Within DFT (LDA), B4P3Sb (P3m1) is found to have a unit cell volume (8 atoms) of 102.4 Å³ and a volume per atom of 12.80 Å³.

AgAlTeSe (Pm, no. 6) was studied in MS1, where its cell volume V (Z = 2) equals 223.1 Å³ and its volume per atom equals 27.89 Å³.

SrPbTi2O6 (Imm2) was studied in MACE-MPA-0 (machine-learned potential), where its unit cell volume (Z = 2) equals 253.5 Å³.

Within MACE-MPA-0 (machine-learned potential), purple gold (AuAl₂) is found to have a unit cell volume of 222.6 Å³ and a number of atoms in the cell of 12.

half-Heusler VCoSn (F-43m) was studied in PET-OMat-S (machine-learned potential), where its unit cell volume (12 atoms) equals 195.5 Å³.

ZrAs (zirconium monoarsenide) (P6₃mc, no. 186) was studied in SevenNet-0 (machine-learned potential) (remark: doubtful: it relaxed to a cell whose proportions differ from the given one's by over 8%), where its unit cell volume (Z = 2) equals 103.8 Å³.

NaLi2Sb (Fm-3m) was studied in DFT-HSE06, where its unit cell volume (Z = 4) equals 313.7 Å³.

Within DFT-r2SCAN, NaLiAl₂TiSi₃O₁₂ (P2₁, no. 4) is found to have a volume of the conventional unit cell of 442.8 Å³, a number of atoms in the cell of 40 and a volume per atom of 11.07 Å³.

mu-Nb6Co7 (R-3m) was studied in DFT-PBEsol, where its unit cell volume (hexagonal axes, 39 atoms) equals 516.0 Å³.

HfGeZrTiO8 (I-4) was studied in SCAN, where its unit-cell volume (24 atoms) equals 252.0 Å³.

Within DFT-HSE06, Mo4W5 (P-3m1) is found to have a conventional cell volume (Z = 1) of 140.8 Å³ and a volume per atom of 15.64 Å³.

TiRuIrAl (P4mm) was studied in PET-OMat-S (machine-learned potential), where its cell volume V (Z = 1) equals 56.88 Å³.